Computed values

Within r²SCAN + SOC, orthorhombic ScFe2In in Pmma is found to have an orbital moments (spins along c, Sc) of -0.003 μB and an orbital moments (spins along a, Sc) of -0.001 μB.